With LDA, we obtain for PtAlCu10 (P-62m) a unit-cell volume of 137.7 Å³ and a number of formula units Z of 1.
Calculations on In4CuY5 (P4/mmm) with PBEsol yield a unit cell volume (Z = 1) of 242.7 Å³.
With GFN1-xTB (tight binding), we obtain for Si7Ge4Sn3 (Cm) a conventional cell volume (28 atoms) of 685.6 Å³.
With PET-OMAD-S (machine-learned potential), we obtain for Pt2TaAg (Pmm2) a conventional cell volume of 63.06 Å³ and a number of formula units Z of 1.
Calculations on Al3Mn2Th (P6/mmm) with PBE yield a cell volume of 106.0 Å³, a number of atoms in the cell of 6 and a volume per atom of 17.67 Å³.
With PBE, we obtain for Fe8Lu2Si (Amm2) a unit cell volume (22 atoms) of 315.0 Å³ and a volume per atom of 14.32 Å³.
With r²SCAN+U, we obtain for MnCs2Cl5 (P4/mmm) a cell volume (Z = 1) of 271.4 Å³.
With MACE-MPA-0 (machine-learned potential), we obtain for ordered Mg0.25Cd0.75S0.25Se0.75 (P1) a volume of the unit cell (8 atoms) of 228.0 Å³ and a volume per atom of 28.50 Å³.